DFT results

With PET-OMat-S (machine-learned potential), we obtain for InBP<sub>2</sub> (P3m1, no. 156) a cell volume V (4 atoms) of 72.48 Å³.

With PBE, we obtain for Ti2N2O (Cmc21) a cell volume (Z = 4) of 334.6 Å³.

Calculations on CGe<sub>3</sub>Si<sub>6</sub> (Imm2, no. 44) with LDA yield a unit cell volume (Z = 2) of 363.7 Å³.

Calculations on In<sub>2</sub>PAs (P-4m2, no. 115) with revPBE+D3(BJ) yield a conventional cell volume of 107.1 Å³ and a number of formula units Z of 1.

Calculations on Rb3ReO5 (P-1) with r²SCAN0 yield a conventional cell volume (Z = 4) of 761.4 Å³.

With PBE, we obtain for CuTa<sub>2</sub> (P4/mmm, no. 123) a unit-cell volume of 54.32 Å³ and a number of atoms in the cell of 3.

With PBEsol, we obtain for Ir3Ga (Fm-3m) a cell volume V (16 atoms) of 230.1 Å³ and a volume per atom of 14.38 Å³.

With r²SCAN, we obtain for Al<sub>3</sub>PdY<sub>10</sub> (P6<sub>3</sub>/mmc, no. 194) a cell volume of 784.3 Å³ and a number of atoms in the cell of 28.

With PBE, we obtain for Li2Ba2Te3 (R-3m) a unit cell volume (hexagonal axes, 21 atoms) of 739.8 Å³.

With r²SCAN+rVV10, we obtain for Ru<sub>2</sub>Mg<sub>2</sub>Ca<sub>3</sub>Si<sub>2</sub> (I4/mmm, no. 139) a unit-cell volume (Z = 2) of 424.3 Å³ and a volume per atom of 23.57 Å³.

With r²SCAN, we obtain for GaSc<sub>3</sub>In<sub>2</sub>N<sub>6</sub> (Pm, no. 6) a volume of the conventional unit cell of 138.9 Å³, a number of formula units Z of 1 and a volume per atom of 11.57 Å³.

With PBEsol, we obtain for CoAg3Cu2Sn6 (P-3m1) a cell volume of 238.9 Å³ and a number of atoms in the cell of 12.

Calculations on MoNiCo<sub>2</sub>O<sub>6</sub> (R3, no. 146) with optB88-vdW yield a unit cell volume (hexagonal axes) of 297.4 Å³ and a number of atoms in the cell of 30.

Calculations on Nb<sub>2</sub>SiSe<sub>4</sub>Cl<sub>3</sub> (R3, no. 146) with optB86b-vdW yield a cell volume (hexagonal axes, Z = 6) of 1516 Å³ and a volume per atom of 25.27 Å³.

With optB86b-vdW, we obtain for Sn<sub>2</sub>SeBr<sub>2</sub> (R-3m, no. 166) a unit-cell volume (hexagonal axes, 15 atoms) of 467.2 Å³.

Calculations on Al<sub>3</sub>W<sub>2</sub>Ta<sub>3</sub>B (P6<sub>3</sub>/mcm, no. 193) with PBE yield a cell volume of 272.9 Å³ and a number of atoms in the cell of 18.

With r²SCAN+D3(BJ), we obtain for Al<sub>2</sub>Ba<sub>2</sub>O<sub>5</sub> (I-42m, no. 121) a unit-cell volume of 254.6 Å³ and a number of formula units Z of 2.

With LAK, we obtain for Pt3Al (Pm-3m) a conventional cell volume (Z = 1) of 60.59 Å³.

Calculations on PtTa<sub>5</sub> (C2/m, no. 12) with r²SCAN yield a conventional cell volume of 209.4 Å³, a number of atoms in the cell of 12 and a volume per atom of 17.45 Å³.

Calculations on PdCl<sub>2</sub> (P-1, no. 2) with r²SCAN+rVV10 yield a unit-cell volume (Z = 6) of 403.6 Å³.

Calculations on Fe2P-type Pt<sub>2</sub>Ge (P-62m, no. 189) with PET-OMat-S (machine-learned potential) yield a unit-cell volume (9 atoms) of 143.1 Å³.

Calculations on CaCO<sub>3</sub> (P-1, no. 2) with HSE06 yield a unit cell volume (Z = 2) of 122.8 Å³.

Calculations on AgSrGe (Imm2, no. 44) with r²SCAN yield a cell volume of 286.6 Å³ and a number of formula units Z of 4.

Calculations on zinc-blende AlP (F-43m, no. 216) with PET-OMAD-S (machine-learned potential) yield a volume of the unit cell (8 atoms) of 163.7 Å³.

With r²SCAN+rVV10, we obtain for MgK<sub>2</sub>Se<sub>2</sub> (Ibam, no. 72) a unit cell volume (20 atoms) of 607.6 Å³.

With MACE-MPA-0 (machine-learned potential), we obtain for spinel CdIn2O4 (Fd-3m) a cell volume V (Z = 8) of 809.5 Å³ and a volume per atom of 14.46 Å³.

Calculations on ordered Mg<sub>0.5</sub>Zn<sub>1.5</sub>Ag (P6/mmm, no. 191) with HSE06 yield a unit-cell volume of 106.0 Å³ and a number of atoms in the cell of 6.

Calculations on Al<sub>3</sub>InO<sub>6</sub> (C2/m, no. 12) with PBEsol yield a unit cell volume of 215.6 Å³ and a number of formula units Z of 2.

Calculations on defect chalcopyrite In<sub>2</sub>CdTe<sub>4</sub> with vdW-DF2 yield a unit-cell volume (Z = 2) of 564.8 Å³.

With r²SCAN+D3(BJ), we obtain for Pt<sub>3</sub>SnS<sub>8</sub> (C2/m, no. 12) a cell volume (24 atoms) of 478.2 Å³.

With AM05, we obtain for ordered Sn<sub>0.25</sub>Ge<sub>0.75</sub>Te (Cm, no. 8) a cell volume V (16 atoms) of 441.7 Å³.

With r²SCAN, we obtain for NaBa2CsCl6 (R3) a unit cell volume (hexagonal axes) of 1106 Å³ and a number of formula units Z of 3.